DFT results

Calculations on LaMn$_{2}$V (P4/nmm) with r²SCAN yield a heat of formation of 0.0 eV per atom.